Computed values

Q: What does DFT (r2SCAN) give for Er3AmS6 in P2_1/m, monoclinic?
A: The mean Bader basin volume (Er) is 14.8 Å³, the mean Bader basin volume (Am) is 19.9 Å³ and the mean Bader basin volume (S) is 27.5 Å³.